formula	symmetry	case	method	remark	result
LaCa8	I4/mmm, no. 139	-	r²SCAN	-	mean Bader charge (Ca) 0.51 e; mean Bader charge (La) -3.75 e
In2CaS4	Cccm, no. 66	Sn_In, in the growth that favours it most	r2SCAN with HSE06 band edges	-	formation energy with Fermi level at valence band top (charge +1) -1.36 eV; formation energy with Fermi level at valence band top (charge 0) 0.84 eV; formation energy with Fermi level at valence band top (charge -1) 3.10 eV
RhCr2N(11-20) surface	R3m, no. 160	6.7 Å film	GGA-PBEsol	doubtful	net moment 0.08 μB per atom
AlZn2AuY4	R-3m, no. 166	-	r²SCAN	-	mean interband ε2 from 800 to 2500 nm 23